| Compound | Space group | System | Functional | Remark | Result |
|---|---|---|---|---|---|
| triclinic copper tungsten oxide Cu2WO4 | P-1, #2 | sulfur at the oxygen position (SO), 2i site, fractional coordinates 0.13, 0.66, 0.6, growth regime where this defect forms most readily | r2SCAN with HSE06 band edges | - | formation energy with Fermi level in mid gap 2.04 eV |
| hexagonal Sc-Ag-Au compound Sc3Ag3Au2 | P-62m, #189 | - | DFT-r2SCAN | - | states at Fermi level with spin-orbit coupling 0.50 per eV per atom |
| monoclinic La4GeSbSe2 | P2/m, #10 | - | r2SCAN+rVV10 | - | volume 31 Å³/atom |
| NiSn3(PO4)4 | Pm | - | r2SCAN+U | - | net magnetic moment 0.0 μB/atom |
| Mg2Ni2Ga3 | C2/m | on the lattice of Mg2Ir2Ga3 | DFT-PBEsol | - | density of states within about 0.2 eV of the Fermi level 0.352 states/eV per atom |
| monoclinic zinc tungstate | - | aluminum at the zinc position (AlZn), under the most favorable growth conditions for the defect | r2SCAN with HSE06 band edges | further charges may be stable | formation energy with Fermi level at valence band top (charge +1) -2.94 eV; formation energy with Fermi level at valence band top (charge 0) 0.97 eV |
| Cm2SeCl4 | C2/c | - | r2SCAN+rVV10 | - | band centre from the valence band top (filled shells, Cl 3p) -2.95 eV |
| monoclinic NiFe2AsTe2 | Pm, #6 | - | DFT-r2SCAN | - | calculated band gap 0.0 eV |